Computed values

- 9R-barium metasilicate, p-type carriers: HSE06 with spin–orbit coupling Seebeck coefficient (1e+18 cm⁻³ doping, 900 K) 740 uV/K, Seebeck coefficient (1e+19 cm⁻³ doping, 900 K) 542 uV/K, Seebeck coefficient (1e+20 cm⁻³ doping, 900 K) 346 uV/K, Seebeck coefficient (1e+21 cm⁻³ doping, 900 K) 165 uV/K
- La8Ge5P (No. 82): r2SCAN ρ × λ (worst axis) 64.6 ×10⁻¹⁶ Ω m²
- InScS2 (No. 166), S_i defect: r2SCAN with HSE06 band edges (remark: further charges may be stable) ZPL energy for hole capture by the -1 charge state 0.62 eV, E_rel (h⁺ capture at q = -1) 0.74 eV, mean energy of the phonons coupled to hole capture by a centre of charge -1 23 meV, Huang–Rhys factor (lower bound) for hole capture in the -1 charge state 33.0, classical barrier ΔEb for non-radiative hole capture in the -1 charge state 0.01 eV
- WKO2F3 (No. 74): r2SCAN calculated electronic band gap 4.6 eV
- ZnCdMg2Se4 (No. 8), +0.8% (001) biaxial strain: GLLB-SC calculated electronic band gap 3.0 eV
- (C6H10N2)Cl2 (No. 2): r2SCAN+rVV10 Cl quadrupolar coupling magnitude 5.45 MHz, Cl NQR frequency ν_NQR (highest line) 3.00 MHz
- La2ScRh4Sn3 (P-4m2): r2SCAN mean interband ε″ (800–2500 nm) 31
- Rb2SrP2O6 (C2/m): r2SCAN me* at 9° from the (100) plane normal 0.55 m₀, electron effective mass me* along the b direction 0.59 m₀, effective mass mn* for electrons 9° away from the c axis 0.78 m₀
- RuAg2TlBr8 (No. 10): r2SCAN+rVV10 total DOS at the Fermi energy calculated with SOC 0.24 per eV per atom
- Ga4Cu3Cr3V9SiC4 (No. 146), non-spin-polarized: r2SCAN formation enthalpy -0.3 eV atom⁻¹
- NaNO3(10-14) covered by SrO(100): r2SCAN+rVV10 interface separation energy 0.345 J m⁻², shortest interatomic distance across the interface 2.41 Å, interface dipole Δ -0.0242 eV
- CuLuBaTe2Se (No. 63): HSE06 calculated smallest direct band-gap energy Eg,dir 1.75 eV, calculated band-gap energy (incl. SOC) 1.05 eV, calculated minimum direct band gap with spin-orbit coupling 1.56 eV
- petedunnite (ZnCaSi2O6), V_O defect, 8f site at (0.14, 0.25, 0.68), most favorable growth conditions for the defect: r2SCAN with HSE06 band edges (remark: further charges may be stable) formation energy (charge +2, Fermi level at VBM) -4.65 eV, formation energy (charge +1, Fermi level at VBM) -0.55 eV, formation energy (charge 0, Fermi level at VBM) 2.32 eV
- W4Nb7Mo (I4/mmm): PBEsol lowest ω_opt(Γ) (< 0 if imaginary) 70.95 cm-1
- Nb8Fe3MnO24 (No. 1): r2SCAN+U hole effective mass mh* at 3° from the (100) normal 20 m₀, hole effective mass at 3° from the b axis 25 m₀
- C6H4Ag2N4 (No. 14): r2SCAN+rVV10 electron effective mass me* along the b direction 0.94 m₀, electron effective mass perpendicular to the ab plane 1.7 m₀, electron effective mass me* along the a direction 7.6 m₀